## Ni1 Si1 Ti1 (#216)
MACE-MPA-0+D3(BJ) (machine-learned potential) results
volume of the conventional unit cell: 166.8 Å³
number of atoms in the cell: 12
volume per atom: 13.90 Å³

## As1 K1 O3 (#19)
DFT-r2SCAN results
unit cell volume (Z = 4): 351.4 Å³

## Ga1 Ir1 Te4 (#10)
r²SCAN+D4 results
volume of the conventional unit cell (Z = 1): 152.0 Å³

## Nb1 O6 Ta1 Zn1 (#18)
DFT-HSE06 results
volume of the conventional unit cell: 410.4 Å³
number of atoms in the cell: 36

## C1 N16 O23 U1 Zr23 (#6)
r²SCANh results
cell volume: 918.4 Å³
number of formula units Z: 1

## Be1 Cu2 S4 Si1 (#82)
r²SCAN+rVV10 results
unit cell volume (16 atoms): 262.4 Å³

## chalcopyrite CdSnAs$_2$
revTPSS results
cell volume (Z = 4): 455.4 Å³

## wolframite-type ScTaO$_4$
DFT-PBEsol results
unit cell volume: 139.2 Å³
number of atoms in the cell: 12